First-principles data

When NbSiSe3 (R-3) is calculated with r2SCAN+rVV10, the energy cost of exfoliation per unit area (ΔE_exf) is 20.1 meV/Å^2.